Co2 Fe1 Ga4 (space group I4/mmm, #139), (001) biaxial strain, ε = -1.2%; PBEsol; largest on-site spin moment: 0.000 Bohr magnetons; E_strain: 2.401 meV/atom; avg. in-plane stress (+ = tension): -2.475 GPa; DOS spin polarization near E_F: -14.10 %
Pt1 Ti1 Zr1 (space group P4/nmm, #129); r2SCAN; formation energy per atom: -0.76 eV per atom
TiWPd6 (space group P4/mmm); r2SCAN; formation energy per atom: -0.32 eV per atom
PZO (space group R-3c, #167); HSE06; theoretical band gap: 3.78 eV
Na1 Nb1 S2 (space group P63/mmc, #194); PBEsol, with HSE06's band energies; acoustic-mode share of the resistance to electron transport, to the nearest 5 percent: 10 %; τ_m (electrons): 45 fs; mobility of electrons along the most favourable axis, calculated with full matrix elements: 160 cm²/(V s); n-type Seebeck coefficient magnitude predicted by that model for 10¹⁸ carriers/cm³: 530 μV K⁻¹; conduction-band density-of-states mass from the HSE06 band structure: 1.99 mₑ; basal-plane electron mobility (tetragonal, trigonal or hexagonal crystal): 120 cm²/(V s)
C4H11AuBIN2 (space group P-1, #2); r2SCAN+rVV10; V_zz(B): -1.96 ×10²¹ V/m²; η of the EFG at B: 0.78; B quadrupolar coupling magnitude: 1.92 MHz; B NQR frequency ν_NQR (highest line): 1.06 MHz; V_zz(I): 55.8 ×10²¹ V/m²; η of the EFG at I: 0.01
B6 Ca3 Co8 (space group Fmmm, #69); r2SCAN; distance between the nearest cobalt and boron atoms: 1.98 Å; distance between the nearest calcium and boron atoms: 2.78 Å; distance between the nearest calcium and cobalt atoms: 2.83 Å
Co1 In2 Pd2 (space group P3m1, #156); r2SCAN (remark: doubtful); minimum optical phonon frequency ω_min at the Γ point (imaginary modes negative): 88.08 cm^-1
Ag1 Ba2 Ga3 (space group Fmmm, #69); r2SCAN; density of states within about 0.4 eV of the Fermi energy: 0.641 states/eV per atom
Al2 B1 N2 Sb1 (space group P3m1, #156); MACE-MPA-0 (machine-learned potential); formation energy per atom: -0.50 eV per atom
rhabdophane-type lanthanum phosphate, (10-10) slab, terminated by 2 O, with 2 O and La2P2 beneath, from the bulk band edges; r2SCAN; surface electron affinity: 2.02 eV
La1 Ru1 Si2 (space group P21/m, #11); r2SCAN; ε″ (interband, 3 eV): 14; ε″ (interband, 5 eV): 9.5
gold(I) chloride (space group I41/amd, #141); HSE06 + SOC; σ/τ (undoped, 900 K): 5.7e-05 ×10¹⁸ per Ω m s
B2 potassium fluoride; r2SCAN; K RMS displacement per axis at 298 K: 0.130 Å; F RMS displacement per axis at 298 K: 0.128 Å
Ag1 La2 S4 (space group P21/c, #14); HSE06; theoretical min. direct gap: 2.81 eV; theoretical SOC-corrected band gap: 2.68 eV
21R-silicon carbide (space group R3m, #160), hole carriers; HSE06 + SOC; Seebeck coefficient (1e+18 cm⁻³ doping, 300 K): 601 μV K⁻¹; Seebeck coefficient (1e+19 cm⁻³ doping, 300 K): 403 μV K⁻¹; Seebeck coefficient (1e+20 cm⁻³ doping, 300 K): 211 μV K⁻¹; Seebeck coefficient (1e+21 cm⁻³ doping, 300 K): 60 μV K⁻¹
epsilon-tantalum nitride (space group P-62m, #189), electrons as charge carriers; HSE06 + SOC; Seebeck coefficient (1e+18 cm⁻³ doping, 300 K): -1 μV K⁻¹; Seebeck coefficient (1e+19 cm⁻³ doping, 300 K): -1 μV K⁻¹; Seebeck coefficient (1e+20 cm⁻³ doping, 300 K): -1 μV K⁻¹; Seebeck coefficient (1e+21 cm⁻³ doping, 300 K): -1 μV K⁻¹
chromium(II,III) oxide (space group I41/amd, #141); r2SCAN+U; isochoric specific heat capacity (298 K): 0.585 J g⁻¹ K⁻¹
a-Ge33.33O66.67 (at.%), copper on the germanium site, site-averaged; HSE06 (remark: this method failed its lab check; a learned potential made the glass); (0/1-) thermodynamic transition level above the valence band edge: 2.19 eV; (0/1-) thermodynamic transition level below the conduction band edge: 3.03 eV; (1-/2-) thermodynamic transition level above the valence band edge: 3.49 eV; (1-/2-) thermodynamic transition level below the conduction band edge: 1.74 eV; (0/2-) thermodynamic transition level above the valence band edge: 2.84 eV; (0/2-) thermodynamic transition level below the conduction band edge: 2.38 eV
Mn1 O6 Sc2 Sn1 (space group R3, #146), (01-12) slab, O-terminated, with O and 2 Sc beneath, from the bulk band edges; HSE06; valence band maximum below the vacuum level: 5.30 eV
Ga10 Li1 Mg1 O16 (space group C2221, #20), compare: mixture; RPBE; V_RPBE: 10.90 A^3/atom; RPBE formation energy: -1.721 eV per atom
RbMg4Mn6O15 (space group Im-3m); r2SCAN+U; absorption cross section per unit volume of a small sphere in water from 400 to 700 nm: 5.4 μm²/μm³; absorption cross section per unit volume of a small sphere in water from 700 to 1350 nm: 19 μm²/μm³
C40 tantalum digermanide; r2SCAN; real part of the dielectric function at 633 nm: 23; imaginary part of the dielectric constant at a wavelength of 633 nm: 28
BaIrAl (space group Pnma); r2SCAN; mean Bader charge on barium atoms: 1.18 e; mean Bader charge on iridium atoms: -2.75 e; mean Bader charge on aluminum atoms: 1.56 e
antifluorite potassium sulphide; HSE06; theoretical direct band gap: 3.453 eV
Be1 Cd1 P4 Sn2 (space group I-4, #82); r2SCAN (remark: doubtful); m_e*: 0.25 mₑ
Ti1 Zr1 (space group P-6m2, #187), (1,1) superlattice; PBEsol; density: 5.868 g cm⁻³; average nearest-neighbour interatomic distance: 3.002 Å; lattice constant a: 3.060 Å; length of lattice vector c: 4.855 Å; avg. distance from Ti to its 12 NNs: 3.031 Å; avg. distance from Zr to its 12 NNs: 3.031 Å
AlVO3 (space group R3c); a test of r2SCAN+U's magnetic order (no splitting calculated) (remark: not an altermagnet); mean altermagnetic spin-splitting energy calculated with the HSE06 hybrid functional: 0.000 eV
Ga4 La1 Na1 S8 (space group Fddd, #70), hydrogen interstitial, Δμ at the growth limit of lowest defect ΔH_f; r2SCAN with HSE06 band edges; E_f(q = +1, E_F = E_VBM): -0.32 eV; E_f(q = -1, E_F = E_VBM): 3.91 eV
La4 S3 Sn1 (space group I4/mmm, #139); r2SCAN+rVV10; unscreened intraband plasma energy: 3.57 eV; minimum unscreened plasma energy over polarizations: 3.33 eV; lowest plasmon energy: 12.02 eV; solar-weighted absorptance of an optically thick sample: 59 %; fraction of daylight transmitted by a 10-nm-thick film: 51 %; hyperbolic bandwidth: 0.00 eV
Nb3 W2 (space group R-3m, #166); r2SCAN; minimum optical phonon frequency ω_min at the Γ point (imaginary modes negative): 144.1 cm^-1
Br6 In1 Li1 Pa1 (space group P-31c, #163); r2SCAN+rVV10; energy above the convex hull: 24 meV/atom; cohesive energy: 3.70 eV per atom; density: 4.53 g cm⁻³; formation energy with SOC: -1.472 eV per atom